DFT results

Q: What does WC give for ordered In$_{0.5}$Ga$_{0.5}$Sb$_{0.25}$P$_{0.75}$ (space group Cmm2)?
A: The conventional cell volume is 396.8 Å³ and the number of atoms in the cell is 16.

Task: estimate the DFT (PBEsol) result for CdZn$_4$SeTe$_4$ (space group R3m).
Answer: conventional cell volume (hexagonal axes) 838.3 Å³ and number of formula units Z 3

Q: What does MACE-MPA-0 (machine-learned potential) give for TaPtSi (space group P2$_1$/m)?
A: The conventional cell volume is 94.29 Å³ and the number of formula units Z is 2.

Task: estimate the r2SCAN meta-GGA result for La2ScPt7P3 (space group I-4m2).
Answer: conventional cell volume 465.4 Å³, number of formula units Z 2 and volume per atom 17.90 Å³